SrGa2SiO6 in C2/c by r2SCAN shifted to the HSE06 gap => refractive index at 589 nm normal to the bc plane 1.67, b-axis refractive index at 589 nm 1.68, index of refraction along c at a wavelength of 589 nm 1.75
K₂RbAsCl₆ in R3 by r2SCAN+rVV10 => m_h* (ab plane) 6.8 m₀, hole mass parallel to the c-axis 5.6 m₀
Zn2SiO5 in Imm2, at 300 K by r²SCAN => cubic force at classical thermal amplitudes (% of harmonic) 16, 4ph percentage of the scattering rate of heat-carrying modes 17, tunnelling contribution as a percentage of thermal conductivity 4
ZrTiNb in C2/m by r²SCAN => bulk resistivity times mean free path along the axis where the product is largest 18.9 ×10⁻¹⁶ Ω m²